Sr2CrPaS6 (space group P21/c, monoclinic) | r2SCAN shifted to the HSE06 gap | calculated absorption threshold measured from the band-gap energy: 0.13 eV | direct absorption onset at α = 10 μm⁻¹: 2.71 eV | α_direct at λ = 589 nm: 0.00 per μm | ideal solar cell efficiency for a 0.5 μm thick absorber with direct absorption only: 10.1 %
Ba2VS3F2 (space group Pnma) | r2SCAN shifted to the HSE06 gap | calculated absorption threshold measured from the band-gap energy: 0.03 eV | direct absorption onset at α = 10 μm⁻¹: 3.11 eV | α_direct at λ = 589 nm: 0.00 per μm | ideal solar cell efficiency for a 0.5 μm thick absorber with direct absorption only: 7.8 %
KNdPdO3 (space group C2/m, monoclinic) | r2SCAN shifted to the HSE06 gap (remark: 4f levels left out) | calculated absorption threshold measured from the band-gap energy: 0.62 eV | direct absorption onset at α = 10 μm⁻¹: 3.48 eV | α_direct at λ = 589 nm: 0.00 per μm | ideal solar cell efficiency for a 0.5 μm thick absorber with direct absorption only: 3.7 %
Ag2BiAsS4 (space group Imma, orthorhombic) | r2SCAN shifted to the HSE06 gap | calculated absorption threshold measured from the band-gap energy: 1.05 eV | direct absorption onset at α = 10 μm⁻¹: 1.83 eV | α_direct at λ = 589 nm: 23 per μm | ideal solar cell efficiency for a 0.5 μm thick absorber with direct absorption only: 7.2 %
CeCd3As3 (space group Cmcm, orthorhombic) | r2SCAN+rVV10 shifted to the HSE06 gap | calculated absorption threshold measured from the band-gap energy: 0.04 eV | direct absorption onset at α = 10 μm⁻¹: 1.98 eV | α_direct at λ = 589 nm: 14 per μm | ideal solar cell efficiency for a 0.5 μm thick absorber with direct absorption only: 31.6 %
wurtzite AlAs (space group P63mc, hexagonal) | r2SCAN shifted to the HSE06 gap | calculated absorption threshold measured from the band-gap energy: 0.58 eV | direct absorption onset at α = 10 μm⁻¹: 3.61 eV | α_direct at λ = 589 nm: 0.00 per μm | ideal solar cell efficiency for a 0.5 μm thick absorber with direct absorption only: 4.0 %
Ba2ZnNpS5 (space group Cmc21, orthorhombic) | r2SCAN+rVV10 shifted to the HSE06 gap | calculated absorption threshold measured from the band-gap energy: 0.39 eV | direct absorption onset at α = 10 μm⁻¹: 3.61 eV | α_direct at λ = 589 nm: 0.00 per μm | ideal solar cell efficiency for a 0.5 μm thick absorber with direct absorption only: 7.9 %
Ca2Mg2As3 (space group C2/m) | r2SCAN shifted to the HSE06 gap | calculated absorption threshold measured from the band-gap energy: 0.58 eV | direct absorption onset at α = 10 μm⁻¹: 2.33 eV | α_direct at λ = 589 nm: 6.3 per μm | ideal solar cell efficiency for a 0.5 μm thick absorber with direct absorption only: 19.3 %